{"compound": "Co₁₂Mg₂B₇", "space_group": "Pm, monoclinic", "method": "r2SCAN", "total magnetic moment per formula unit [μB]": 3.51}
{"compound": "LaLiSb₂", "space_group": "P4/nmm, tetragonal", "method": "r2SCAN", "net moment per formula unit [μB]": 0.00}